Calculated properties

crystal  symmetry  theory  result  measured
BaCs3F9Pb2  #164  r2SCAN shifted to the HSE06 gap  refractive index at long wavelengths 1.60; electronic permittivity 2.56; refractive index at 589 nm 1.62; birefringence at long wavelengths 0.002; birefringence at 589 nm 0.003; Abbe number 37  -
Ba6Nb5S17  P1  r2SCAN+rVV10 shifted to the HSE06 gap  refractive index at long wavelengths 3.53; electronic permittivity 12.5; refractive index at 589 nm 3.33; birefringence at long wavelengths 1.132; birefringence at 589 nm 0.965; onset of direct absorption at 1 per μm 0.63 eV  -
O3SnTi  #87  r2SCAN+rVV10 shifted to the HSE06 gap  refractive index at long wavelengths 2.36; electronic permittivity 5.56; refractive index at 589 nm 2.52; birefringence at long wavelengths 0.060; birefringence at 589 nm 0.035; onset of direct absorption at 1 per μm 2.95 eV  -
Cu2KSe4Ta  #40  r2SCAN+rVV10 shifted to the HSE06 gap  refractive index at long wavelengths 2.48; electronic permittivity 6.14; refractive index at 589 nm 2.71; birefringence at long wavelengths 0.079; birefringence at 589 nm 0.089; onset of direct absorption at 1 per μm 2.76 eV  -
ordered AgIn0.5Ga0.5Te2  #121  r2SCAN+rVV10 shifted to the HSE06 gap  refractive index at long wavelengths 3.12; electronic permittivity 9.74; refractive index at 589 nm 3.19; birefringence at long wavelengths 0.041; birefringence at 589 nm 0.698; onset of direct absorption at 1 per μm 0.68 eV  -
HgGaTeCl  P3m1  r2SCAN+rVV10 shifted to the HSE06 gap  refractive index at long wavelengths 2.51; electronic permittivity 6.31; refractive index at 589 nm 2.84; birefringence at long wavelengths 0.141; birefringence at 589 nm 0.189; onset of direct absorption at 1 per μm 2.45 eV  -
Cs3F6Ti  #71  r2SCAN+U shifted to the HSE06 gap  refractive index at long wavelengths 1.51; electronic permittivity 2.27; refractive index at 589 nm 1.52; birefringence at long wavelengths 0.004; birefringence at 589 nm 0.004; Abbe number 71  -
Lu2Si2O7 (lutetium pyrosilicate)  #14  r2SCAN shifted to the HSE06 gap  refractive index at long wavelengths 1.74; electronic permittivity 3.03; refractive index at 589 nm 1.76; birefringence at long wavelengths 0.043; birefringence at 589 nm 0.045; Abbe number 68  Lu2Si2O7 (C2/m): refractive index = 1.74 (Ce-doped)
BrI2Rb3  #164  r2SCAN+rVV10 shifted to the HSE06 gap  refractive index at long wavelengths 1.67; electronic permittivity 2.80; refractive index at 589 nm 1.70; birefringence at long wavelengths 0.003; birefringence at 589 nm 0.003; Abbe number 30  -
InO24P6Ta3  #7  r2SCAN shifted to the HSE06 gap  refractive index at long wavelengths 1.73; electronic permittivity 2.99; refractive index at 589 nm 1.76; birefringence at long wavelengths 0.005; birefringence at 589 nm 0.006; Abbe number 37  -
Eu2SeAt2  R-3m  r2SCAN+rVV10 shifted to the HSE06 gap  refractive index at long wavelengths 2.39; electronic permittivity 5.69; refractive index at 589 nm 2.42; birefringence at long wavelengths 0.211; birefringence at 589 nm 0.131; onset of direct absorption at 1 per μm 1.92 eV  -
Rb2Be(SO4)2·2H2O  P21/c  r2SCAN shifted to the HSE06 gap  refractive index at long wavelengths 1.50; electronic permittivity 2.26; refractive index at 589 nm 1.51; birefringence at long wavelengths 0.008; birefringence at 589 nm 0.008; Abbe number 88  -
Cd2Cl9MgRb3  #164  r2SCAN+rVV10 shifted to the HSE06 gap  refractive index at long wavelengths 1.73; electronic permittivity 2.98; refractive index at 589 nm 1.75; birefringence at long wavelengths 0.000; birefringence at 589 nm 0.001; Abbe number 38  -
Cr3O24P6Ti  #1  r2SCAN+U shifted to the HSE06 gap  refractive index at long wavelengths 2.87; electronic permittivity 8.22; refractive index at 589 nm 1.53; birefringence at long wavelengths 0.327; birefringence at 589 nm 0.345; onset of direct absorption at 1 per μm 1.18 eV  -
Ag2F8HfSr  #47  r2SCAN shifted to the HSE06 gap  refractive index at long wavelengths 1.58; electronic permittivity 2.51; refractive index at 589 nm 1.60; birefringence at long wavelengths 0.008; birefringence at 589 nm 0.009; Abbe number 68  -
HfZrGe2O8  I-4m2  r2SCAN shifted to the HSE06 gap  refractive index at long wavelengths 1.94; electronic permittivity 3.75; refractive index at 589 nm 1.97; birefringence at long wavelengths 0.083; birefringence at 589 nm 0.086; Abbe number 48  -